Simulation summary

TaTi3Ge2 (I4mm); DFT-r2SCAN; volume 16.1 Å³ per atom
AlGaN (Al content 37.5%)/In0.1875Al0.5Ga0.3125N heterojunction on GaN(0001); HSE06 + spin-orbit coupling (remark: this method failed a lab check: barrier for holes); hole barrier from the first layer into the second -0.104 eV
Ca3V2O8 (C2/m), (201) facet, O-terminated, with 2 O beneath; DFT-r2SCAN; surface energy 0.70 J/m²
Zr4V2C3N3 (P3m1), Mn substituting for V (next to 3 C and 3 N), 1 in 6; DFT-PBEsol; density of states within about 0.4 eV of the Fermi level 0.390 states/eV per atom; spin polarisation near the Fermi level 8.52 %; net spin moment of the cell 1.88 μB; largest spin moment on one atom 1.501 μB
Cd3BeS2Te2 (R3m); DFT-r2SCAN; lowest optical phonon at the zone centre (negative if imaginary) 25.02 cm⁻¹; lattice thermal conductivity across the c axis at 300 K 4.941 W/(m K)
Zr2Si on AlAs(110); r2SCAN with HSE06 band edges (remark: this method failed its lab check); electron barrier 0.71 eV; hole barrier 1.28 eV
NaCa14B5N15 (P4/m); DFT-r2SCAN; density 2.78 g/cm³; energy above competing phases 16 meV/atom; cohesive energy 5.01 eV/atom; states at Fermi level 0.09 per eV per atom
Ca2Pt2As (Immm); DFT-r2SCAN; interband ε2 (0.5 eV) 10; interband ε2 (0.75 eV) 7.6; interband ε2 (1 eV) 7.0; interband ε2 (1.25 eV) 10; interband ε2 (1.5 eV) 17; interband ε2 (2 eV) 14
Cs2Zn3Te4 (Ibam); r2SCAN+rVV10; energy above hull 0.0 meV/atom; cohesive energy 2.71 eV/atom; density 5.28 g/cm³; formation energy with spin-orbit coupling -0.853 eV/atom
perovskite-type CeRh3B; DFT-r2SCAN; density 10.24 g/cm³; energy above competing phases -1 meV/atom; cohesive energy 6.09 eV/atom
C38H30CuN4O4 (P-1); DFT-HSE06; sizes of the largest moments within atomic spheres (Cu) 0.70 μB
NbMoSSe3 (P3m1); PBEsol+DMFT; calculated band gap 0.00 eV
melilite-type Ba2FeGe2O7; r2SCAN+U; rms displacement along one axis at 298 K (Ba) 0.098 Å; rms displacement along one axis at 298 K (Fe) 0.097 Å; rms displacement along one axis at 298 K (Ge) 0.080 Å; rms displacement along one axis at 298 K (O) 0.112 Å
YF3 (P-3c1), Ca on Y's site; r2SCAN, against HSE06's band edges; defect's donor level, below the conduction-band bottom 9.58 eV
CoSn6Sb (C2/m); DFT-r2SCAN; resistivity times mean free path along worst axis 45.9 ×10⁻¹⁶ Ω m²
InGaB2As4 (Amm2); DFT-PBEsol; lowest optical phonon at the zone centre (negative if imaginary) 40.22 cm⁻¹
LaPdAsO (P4/nmm); DFT-r2SCAN; states at the Fermi level 0.37 per eV per atom
SrTaO3 (Pnma); DFT-r2SCAN; mean phonon frequency 307 cm-1; Debye temperature of the mean phonon frequency 588 K; widest phonon gap 156 cm-1; zero point energy 57.0 meV/atom; isochoric specific heat at 298 K 0.319 J/(g K)
NbIrSi (F-43m), on the lattice of NbIrGe; DFT-HSE06; calculated band gap 1.19 eV
CaPb4S5 (I4/m); DFT-PBEsol; elastic constant C33 146.7 GPa; elastic constant C44 19.90 GPa; Poisson's ratio (Hill average) 0.270; longitudinal speed of sound in a polycrystal 3.899 km/s; transverse speed of sound in a polycrystal 2.188 km/s; elastic Debye temperature 247.4 K
Ba2BiSbO6 (C2/m), O-site vacancy (V_O), atomic position 4i: 0.27, 0, 0.21; r2SCAN with HSE06 band edges; zero phonon line (electron capture at charge +1) 1.49 eV; relaxation energy (electron capture at charge +1) 0.84 eV; mean phonon energy (electron capture at charge +1) 50 meV; lower bound on the Huang Rhys factor (electron capture at charge +1) 16.8; classical barrier to nonradiative capture (electron capture at charge +1) 0.13 eV; emission peak if radiative (electron capture at charge +1) 0.65 eV
BaAm(PO4)2 (C2/c); r2SCAN shifted to the HSE06 gap; refractive index at 589 nm (nearly perpendicular to the bc plane) 2.02; refractive index at 589 nm (along b) 2.33; refractive index at 589 nm (at 6° from c) 2.42
TiTa4Mo (C2/m); DFT-HSE06; lowest optical phonon at the zone centre (negative if imaginary) 105.3 cm⁻¹
Ca3Fe2Ge4 (C2/m); DFT-r2SCAN; net moment 0.00 μB per atom